Simulation summary

Calculations on BaDyFe2O5 (space group Pmma) with r2SCAN+U yield a formation energy of -2.6 eV/atom. Calculations on Ce5Cm3N8 (space group R-3m) with DFT-r2SCAN yield a formation energy of -1.6 eV/atom.